Calculated properties

Y4ScAs5 (space group I4/m) | r²SCAN | convex hull distance ΔE_hull 20 meV/atom | cohesive energy Ec 5.24 eV per atom | DOS at EF 0.08 per eV per atom | band value of the electronic specific heat coefficient 1.9 mJ/(mol K²) | ρ_calc 5.39 g/cm3